Experimental results

composition, source, Sommerfeld coefficient [mJ/(mol K²)]
"NdOs4Sb12 (filled skutterudite, from fit with Debye and Einstein terms)", experimental, 520